## FeCo2Ir (space group P4/mmm)
r2SCAN results
total magnetic moment: 7.93 μB per formula unit

## Sc3TaCo4 (space group P4/mmm)
r2SCAN results
remark: the magnetic order is undecided
total magnetic moment: 2.27 μB per formula unit

## OsSi2AsP3 (space group Cmc21)
r2SCAN results
total magnetic moment: 0.00 μB per formula unit

## Na2HSI (space group R3m)
HSE06+D3 results
total magnetic moment: 0.00 μB per formula unit

## RbTlMnCl4 (space group P21/m)
r2SCAN+U+rVV10 results
total magnetic moment: 0.00 μB per formula unit

## V2PdPt5 (space group Pbam)
r2SCAN results
total magnetic moment: 2.69 μB per formula unit

## TiFeCoGe (space group F-43m)
LDA results
remark: other calculations of this phase find no net moment
total magnetic moment: 0.86 μB per formula unit

## Rb2PdAs2 (space group Cmcm)
HSEsol results
total magnetic moment: 0.00 μB per formula unit

## Mg2Zr3H10 (space group R-3m)
PBEsol results
total magnetic moment: 0.00 μB per formula unit

## NaBaBr3 (space group Cmcm)
r2SCAN results
total magnetic moment: 0.00 μB per formula unit

## AlCoPtNi (space group Pmmm)
MS2 results
remark: another spin order may be lower
total magnetic moment: 2.00 μB per formula unit

## Ca8Al2Si (space group Immm)
r2SCAN results
total magnetic moment: 1.44 μB per formula unit

## V2SnPt2Se10 (space group Cm)
HSE06+D3(BJ) results
remark: another spin order may be lower
total magnetic moment: 2.41 μB per formula unit

## Nb4C3N (space group R-3m)
r2SCAN results
total magnetic moment: 0.00 μB per formula unit

## MnTiTe2 (space group Pbcn)
r2SCAN+rVV10 results
total magnetic moment: 0.00 μB per formula unit

## NiPt2Ag2 (space group R-3m)
r2SCAN+rVV10 results
remark: the magnetic order is undecided
total magnetic moment: 0.00 μB per formula unit

## CdRh2O4 (space group Fd-3m)
r2SCANh results
total magnetic moment: 0.00 μB per formula unit

## Ti4MnBi2 (space group I4/mcm)
r2SCAN results
total magnetic moment: 0.34 μB per formula unit

## Co2Pd2Ni5 (space group C2/m)
r2SCAN+rVV10 results
total magnetic moment: 8.25 μB per formula unit

## Co2In3 (space group P-3m1)
AM05+SOC results
remark: another spin order may be lower
total magnetic moment: 0.79 μB per formula unit

## K2Ce2InS6 (space group C2/m)
r2SCAN+rVV10 results
total magnetic moment: 1.00 μB per formula unit

## WReB8 (space group Pmmm)
r2SCAN results
total magnetic moment: 0.00 μB per formula unit

## rocksaline MgWN2
r2SCANh results
total magnetic moment: 0.00 μB per formula unit

## Fe4PtNi (space group Pmmm)
HSE12s results
total magnetic moment: 14.01 μB per formula unit

## Rb3SmSb2 (space group Ia-3)
r2SCAN+rVV10 results
remark: 4f moments left out
total magnetic moment: 0.00 μB per formula unit

## Ag2Zr2F11 (space group Cmmm)
r2SCAN results
total magnetic moment: 0.00 μB per formula unit

## Mn2Sc3AlO8 (space group P21/m)
r2SCAN+U results
total magnetic moment: 0.00 μB per formula unit

## AlB2-type LuB2 (space group P6/mmm)
r2SCAN results
total magnetic moment: 0.00 μB per formula unit

## Mg2Be2ZrN4 (space group R-3m)
r2SCAN results
total magnetic moment: 0.00 μB per formula unit

## Sn2MoS2 (space group P-6m2)
vdW-DF-cx results
total magnetic moment: 0.00 μB per formula unit

## Hf2FeGe (space group Cmcm)
PBEsol results
total magnetic moment: 0.43 μB per formula unit

## Ba2Zn(BO3)2 (space group R-3m)
r2SCAN results
total magnetic moment: 0.00 μB per formula unit